First-principles data

SevenNet-0 (machine-learned potential) gives copper sulfate (CuSO4) (space group F-43m, #216) a unit cell volume of 479.0 Å³ and a number of formula units Z of 4.

r²SCAN+rVV10 gives Ga2Al3Ge3Te4 (space group Pmn21, #31) a unit cell volume (Z = 2) of 667.7 Å³ and a volume per atom of 27.82 Å³.

r²SCAN+rVV10 gives TlBiS4 (space group Ibca) a unit-cell volume (Z = 8) of 1167 Å³.

HSE06 hybrid DFT predicts that Sr5La6Nb4O24 (space group C2/c, #15) has a volume of the conventional unit cell of 2237 Å³ and a number of formula units Z of 4.